DFT (r2SCAN) predicts that Hg8Cd15ReSe16S8 in P1 has a magnetic moment of 0.00 μB per atom.